First-principles data

Compound & Symmetry & Functional & Cell volume per atom [Å³ per atom] \\
\hline
BaBi2ZrO6 & R3, #146 & hybrid DFT (HSE06) & 16.6 \\
ZrNbN2 & Pbcm, #57 & DFT (r2SCAN) & 11.3 \\